Calculated properties

CaPu2F7 (R-3m) by HSE06 hybrid DFT => theoretical energy gap for one spin direction 8.83 eV
MnNi2RhN (P4/mmm) by r2SCAN meta-GGA => n(Mn 3d) per atom summed over filled states 5.4, E_F-referenced center of mass of the occupied Mn 3d partial DOS -2.89 eV, n(Ni 3d) per atom summed over filled states 8.7, E_F-referenced center of mass of the occupied Ni 3d partial DOS -2.01 eV, n(Rh 4d) per atom summed over filled states 8.5, E_F-referenced center of mass of the occupied Rh 4d partial DOS -2.15 eV
Ca2MnRuO6 (P21/m) by r2SCAN+U => magnetization 0.10 T, Fermi-level spin polarization 100 %
ZrAs (R3m) by r2SCAN meta-GGA => first-neighbor distance r(Zr–As) 2.67 angstrom